Computed values

With MACE-MPA-0 (machine-learned potential), we obtain for Mg3ZnO4 (R-3m) a unit cell volume (hexagonal axes) of 234.6 Å³ and a number of formula units Z of 3.
Calculations on Ni2SnO5 (C2/c) with r2SCAN+U+rVV10 yield a volume of the unit cell (Z = 4) of 333.1 Å³.